{"compound": "C₁₂H₄I₄O₂S₄", "space_group": "P1̄", "system": "at p = 3 GPa", "method": "r2SCAN+D3(BJ)", "maximum distance from S to its first-shell neighbors [angstrom]": 1.720, "dilatation ΔV/V [%]": -12.87}